First-principles data

1. IrTl₃Cl₆ (space group P2₁/c, monoclinic): r2SCAN+rVV10 distance to the convex hull 33 meV atom⁻¹, cohesive energy E$_{c}$ 3.29 eV/atom, volumetric mass density 6.18 g/cm³, ΔE$_{f}$ with SOC -0.987 eV/atom
2. S$_{4}$I$_{2}$O$_{15}$ (space group P1, No. 1): r2SCAN+rVV10 electron m* (∥ b) 0.46 m₀
3. Cs(Cl2)(NO3)2 (space group P-1): HSE06 largest magnitude of the magnetisation integrated over one O-centred atomic sphere 0.12 μ_B
4. AlTi$_{2}$VO$_{6}$ (space group P1, No. 1): r2SCAN+U shifted to the HSE06 gap calculated E$_{onset}$ − E$_{g}$ 0.06 eV, photon energy hν at the 10 per micron onset of direct absorption 1.81 eV, α at 589 nm (direct transitions only) 16 per μm, ideal solar cell efficiency η (thickness L = 0.5 μm, direct absorption) 28.3 %
5. BaWN$_{3}$ (space group P1, No. 1): r2SCAN average QTAIM charge of Ba 1.54 e, average QTAIM charge of W 2.35 e, average QTAIM charge of N -1.30 e
6. Mg$_{2}$La$_{2}$Pd (space group I4/mmm, No. 139), +3% isotropic strain within the (001) plane: HSEsol frequency of the lowest Γ-point optical mode (negative values denote imaginary frequencies) 51.84 1/cm
7. Y$_{2}$NbPt$_{3}$Si$_{4}$ (space group P$\bar{4}$m2, No. 115): r2SCAN density of states at the Fermi energy including spin-orbit interaction 0.39 per eV per atom, spin-orbit-corrected cohesive energy E$_{coh}$ 5.89 eV/atom
8. Pt$_{2}$AuIn (space group Pmmm, No. 47): r2SCAN closest Pt–In contact distance 2.83 Å, closest Pt–Au contact distance 2.85 Å
9. YAgIn (space group P$\bar{6}$m2, No. 187): r2SCAN elastic tensor component C$_{11}$ 144 GPa, elastic tensor component C$_{12}$ 58.5 GPa, elastic tensor component C$_{13}$ 46.2 GPa, elastic tensor component C$_{33}$ 84.5 GPa, elastic tensor component C$_{44}$ 36.0 GPa
10. ordered Hg$_{0.25}$Cd$_{0.75}$Te(100) (space group P$\bar{4}$3m, No. 215), outermost layer Hg (out of HgCd), subsurface 2 Te, from the bulk band edges: HSE06 CBM depth below vacuum 4.31 eV
11. LaMg3N3 (space group P2/c): r2SCAN E$_{form}$ -1.03 eV/atom
12. ZnAl2GeN4 (space group Pmn21), (230) surface: r2SCAN γ$_{surf}$ 2.12 J m⁻²
13. Li$_{7}$N$_{2}$Br (space group Cmmm, No. 65): r2SCAN shifted to the HSE06 gap photon energy hν at the 1 per micron onset of direct absorption 3.11 eV, calculated E$_{onset}$ − E$_{g}$ 0.45 eV, photon energy hν at the 10 per micron onset of direct absorption 3.60 eV, α at 589 nm (direct transitions only) 0.00 per μm, ideal solar cell efficiency η (thickness L = 0.5 μm, direct absorption) 3.0 %
14. Rb2Ni3Te4 (space group Fmmm): r2SCAN+rVV10 shifted to the HSE06 gap calculated E$_{onset}$ − E$_{g}$ 0.64 eV, photon energy hν at the 10 per micron onset of direct absorption 2.09 eV, α at 589 nm (direct transitions only) 11 per μm, ideal solar cell efficiency η (thickness L = 0.5 μm, direct absorption) 17.3 %
15. FeP$_{4}$O$_{12}$ (space group Pnma, No. 62): r2SCAN+U shifted to the HSE06 gap index of refraction along a at a wavelength of 589 nm 1.86, RI at 589 nm (along b) 1.62, refractive index for 589 nm light polarised parallel to the c-axis 1.69
16. LaTi$_{2}$O$_{5}$ (space group Pmmn, No. 59): r2SCAN net magnetic moment μ 0.00 μB per atom
17. CrI2Br (space group C2/m): r2SCAN+U+rVV10 effective mass of holes in a direction inclined at 4° to [101] 0.70 m₀, m$_{h}$* along b 0.93 m₀, effective mass of holes in a direction inclined at 5° to [10$\bar{1}$] 6.5 m₀
18. BaMg$_{3}$Sn$_{2}$ (space group C2/m, No. 12), T = 300 K: r2SCAN median free path ℓ of the phonons that carry heat 31 nm, v$_{median}$ of heat-carrying phonons 2.1 km s⁻¹, thermal-conductivity-weighted median phonon lifetime 13 ps
19. TiVN (space group P4/nmm, No. 129): r2SCAN E$_{form}$ -1.35 eV/atom
20. Y2(SeO3)3 (space group P63/m): HSE06 calculated minimum vertical gap between the valence and conduction bands 6.35 eV, calculated band gap with SOC 6.21 eV
21. Sc$_{3}$Rh$_{2}$Cu (space group P4/mmm, No. 123): r2SCAN reflectance trough wavelength 420 nm, minimum reflectance of the dip 30 %
22. Mn2Mo3O8 (space group P63mc): r2SCAN+U per-axis rms displacement of Mn atoms from equilibrium at 298 K 0.076 Å, per-axis rms displacement of Mo atoms from equilibrium at 298 K 0.058 Å, per-axis rms displacement of O atoms from equilibrium at 298 K 0.075 Å
23. ordered In$_{0.125}$Al$_{0.875}$N (space group Cm, No. 8), Mg$_{\mathrm{In}}$ center: r2SCAN with HSE06 band edges (remark: further charges may be stable) emission FWHM at 300 K for electron capture in charge state 0 0.52 eV
24. cubic RbAu(110)/cubic Ge(110) junction: r2SCAN+rVV10 with HSE06 band edges valence band offset (RbAu relative to Ge) -0.475 eV, conduction band offset (RbAu relative to Ge) -0.966 eV